At the DFT (r2SCAN) level, the (010) surface of LaCuMgFeO6 in Pc (ending in O over O and La) shows a magnetization integrated within the sphere around each topmost Cu atom of 0.03 μ_B and a magnetization integrated within the sphere around each topmost Fe atom of 2.73 μ_B.
At the DFT (r2SCAN) level, the (01$\bar{1}$) face of Cr$_{2}$CuO$_{6}$ in P$\bar{1}$ (outermost layer O, subsurface Cr) shows a magnetization integrated within the sphere around each topmost Cr atom of 0.51 μ_B and a magnetization integrated within the sphere around each topmost Cu atom of 0.40 μ_B.
At the r2SCAN+U level, the (110) face of Ba$_{2}$VO$_{9}$P$_{2}$ in C2/c (outermost layer O, subsurface O and BaO) shows a magnetization integrated within the sphere around each topmost V atom of 0.71 μ_B.
At the r2SCAN+U level, the (131) face of NiLa$_{4}$LiO$_{8}$ in Cmmm (outermost layer half a layer of O, subsurface 2 La) shows a magnetization integrated within the sphere around each topmost Ni atom of 0.93 μ_B.
According to r2SCAN+rVV10, the ($\bar{1}$11) face of C$_{14}$H$_{20}$CuN$_{4}$O$_{12}$Zn in P$\bar{1}$ (outermost layer H, subsurface H, O, H$_{2}$O$_{2}$, H and C$_{2}$H) has a magnetization integrated within the sphere around each topmost Cu atom of 0.63 μ_B.
According to DFT (r2SCAN), the (210) face of Al$_{2}$EuGe in Pnma (outermost layer Al, subsurface Ge) has a magnetization integrated within the sphere around each topmost Eu atom of 6.82 μ_B.
According to DFT (r2SCAN), the (10$\bar{1}$1) face of CoFe$_{7}$ in R$\bar{3}$m (outermost layer half a layer of Fe, subsurface Fe, Fe, Fe and Co) has a magnetization integrated within the sphere around each topmost Fe atom of 3.08 μ_B and a magnetization integrated within the sphere around each topmost Co atom of 1.96 μ_B.
According to DFT (r2SCAN), the (110) face of C15 Fe$_{2}$Zr in Fd$\bar{3}$m (outermost layer half a layer of Fe, subsurface ZrFe) has a magnetization integrated within the sphere around each topmost Fe atom of 2.94 μ_B and a magnetization integrated within the sphere around each topmost Zr atom of 0.75 μ_B.
According to DFT (r2SCAN), the (01-1) surface of CuPtF6 in P-1 (ending in half a plane of F over half a plane of F and 2 F) has a magnetization integrated within the sphere around each topmost Cu atom of 0.73 μ_B.
At the DFT (r2SCAN) level, the (100) face of FeTa$_{8}$ in I4/mmm (outermost layer 3 Ta, subsurface Ta$_{2}$Fe) shows a magnetization integrated within the sphere around each topmost Fe atom of 1.99 μ_B.